According to PBEsol, LiBi (P4/mmm) has a unit cell volume of 47.13 Å³ and a number of formula units Z of 1.
According to MACE-MPA-0 (machine-learned potential), InAlN2 (P3m1) has a unit cell volume of 52.61 Å³, a number of formula units Z of 1 and a volume per atom of 13.15 Å³.
According to r²SCAN+rVV10, InTaCl3 (R-3) has a unit cell volume (hexagonal axes) of 2290 Å³ and a number of formula units Z of 18.
According to PBE, Mg2SiO4 (I4/mmm) has a unit cell volume (14 atoms) of 131.5 Å³.
At the r²SCAN+rVV10 level, K3SbS4 (Cmc2_1) shows a unit cell volume of 908.5 Å³, a number of atoms in the cell of 32 and a volume per atom of 28.39 Å³.
According to r²SCAN+rVV10, Bi2Te3 (R-3m) has a unit cell volume (hexagonal axes) of 526.6 Å³ and a number of formula units Z of 3.
At the LDA level, YScIn6 (P4/mmm) shows a unit cell volume of 177.5 Å³ and a number of formula units Z of 1.
At the revPBE level, Ni2VGa (Fm-3m) shows a unit cell volume of 199.0 Å³, a number of atoms in the cell of 16 and a volume per atom of 12.44 Å³.
According to r2SCAN, CsRbSn2Bi2 (Cm) has a unit cell volume of 1024 Å³ and a number of formula units Z of 4.
According to r2SCAN, Mo2N (P-31m) has a unit cell volume of 109.7 Å³ and a number of atoms in the cell of 9.
According to r²SCAN+rVV10, RbLiMg2Te3 (P3m1) has a unit cell volume (7 atoms) of 230.4 Å³ and a volume per atom of 32.92 Å³.
At the r²SCAN+SOC level, Ti5W4Al (P4/mmm) shows a unit cell volume of 159.7 Å³, a number of formula units Z of 1 and a volume per atom of 15.97 Å³.